{"formula": "Be3ZnTe2S2", "sg": "Cmm2", "xc": "PBEsol", "unit cell volume (Z = 2) [Å³]": 307.6}
{"formula": "NbMoTaVS8", "sg": "No. 47", "xc": "PBE", "unit cell volume (Z = 1) [Å³]": 232.4, "volume per atom [Å³]": 19.37}
{"formula": "Hg2SeTe", "sg": "No. 156", "xc": "Stillinger-Weber (force field)", "unit cell volume [Å³]": 123.3, "number of formula units Z": 1}
{"formula": "In2O2Te", "sg": "I4/mmm", "xc": "r2SCAN", "unit cell volume (Z = 2) [Å³]": 177.5}
{"formula": "Hf3ZrO8", "sg": "No. 111", "xc": "r2SCAN", "unit cell volume (12 atoms) [Å³]": 132.3}
{"formula": "CdZn3In2Al2As4S4", "sg": "No. 1", "xc": "r2SCAN", "unit cell volume [Å³]": 371.2, "number of formula units Z": 1}
{"formula": "NbNi4Ru", "sg": "No. 216", "xc": "r2SCAN", "unit cell volume [Å³]": 288.7, "number of atoms in the cell": 24}
{"formula": "Li3In2", "sg": "No. 166", "xc": "PBE", "unit cell volume (hexagonal axes, Z = 3) [Å³]": 288.1, "volume per atom [Å³]": 19.21}
{"formula": "TaNb3As2P2", "sg": "No. 8", "xc": "PET-OMat-S (machine-learned potential)", "unit cell volume [Å³]": 271.4, "number of atoms in the cell": 16}
{"formula": "AuPO3", "sg": "No. 14", "xc": "r2SCAN", "unit cell volume [Å³]": 327.8, "number of formula units Z": 4}
{"formula": "chalcopyrite AgInSe2", "xc": "vdW-DF2", "unit cell volume [Å³]": 508.3, "number of atoms in the cell": 16}
{"formula": "ReWMo2Se8", "sg": "No. 44", "xc": "rev-vdW-DF2", "unit cell volume [Å³]": 491.0, "number of atoms in the cell": 24}
{"formula": "BaAgAs", "sg": "No. 194", "xc": "PET-OMAD-S (machine-learned potential)", "unit cell volume [Å³]": 161.4, "number of formula units Z": 2}
{"formula": "rock-salt SnAs", "sg": "No. 225", "xc": "MACE-MPA-0 (machine-learned potential)", "unit cell volume [Å³]": 191.2, "number of formula units Z": 4}
{"formula": "TlBi2", "sg": "P6/mmm", "xc": "optB86b-vdW", "unit cell volume (Z = 1) [Å³]": 94.41}
{"formula": "SrAgGa3", "sg": "No. 107", "xc": "PET-OMat-S (machine-learned potential)", "unit cell volume (Z = 2) [Å³]": 222.6}
{"formula": "HgZn2Al3", "sg": "No. 164", "xc": "r2SCAN", "unit cell volume (6 atoms) [Å³]": 100.8}
{"formula": "Cs2K4Zn2O5", "sg": "No. 136", "xc": "r2SCAN", "unit cell volume (26 atoms) [Å³]": 549.6}
{"formula": "ZrPtS3Se", "sg": "No. 8", "xc": "rVV10", "unit cell volume (Z = 2) [Å³]": 264.6, "volume per atom [Å³]": 22.05}
{"formula": "Zr2AgH3", "sg": "No. 123", "xc": "r2SCAN", "unit cell volume [Å³]": 279.4, "number of formula units Z": 4, "volume per atom [Å³]": 11.64}
{"formula": "Mn2SeTe", "sg": "No. 187", "xc": "PBEsol", "unit cell volume [Å³]": 77.91, "number of formula units Z": 1}
{"formula": "Cs2HfSeS2", "sg": "No. 63", "xc": "r2SCAN", "unit cell volume [Å³]": 831.4, "number of formula units Z": 4}
{"formula": "Ca2SiO4", "sg": "No. 5", "xc": "r2SCAN", "unit cell volume (28 atoms) [Å³]": 363.7}
{"formula": "PrAu2Al2", "sg": "P4/nmm", "xc": "PBEsol", "unit cell volume (Z = 2) [Å³]": 198.2, "volume per atom [Å³]": 19.82}
{"formula": "Mn(OH)3", "sg": "No. 1", "xc": "r2SCAN+rVV10", "unit cell volume [Å³]": 103.0, "number of formula units Z": 2}
{"formula": "Ga2Se2Te", "sg": "I41md", "xc": "PBEsol+SOC", "unit cell volume (Z = 4) [Å³]": 565.0}
{"formula": "rock-salt NaCl", "sg": "Fm-3m", "xc": "optB88-vdW", "unit cell volume (Z = 4) [Å³]": 174.7}
{"formula": "TbPtAs", "sg": "No. 216", "xc": "PBEsol", "unit cell volume (Z = 4) [Å³]": 255.3}
{"formula": "Cr2Mn3Al", "sg": "No. 123", "xc": "PBEsol", "unit cell volume [Å³]": 66.53, "number of formula units Z": 1}
{"formula": "Gd2Ni8SiGe", "sg": "No. 71", "xc": "PBEsol", "unit cell volume [Å³]": 322.3, "number of atoms in the cell": 24}
{"formula": "Mo4Co2CuNi", "sg": "Pmm2", "xc": "r2SCAN", "unit cell volume (16 atoms) [Å³]": 206.5}
{"formula": "Li2ZrCl6", "sg": "R-3", "xc": "r2SCAN+D3(BJ)", "unit cell volume (hexagonal axes, 27 atoms) [Å³]": 603.7, "volume per atom [Å³]": 22.36}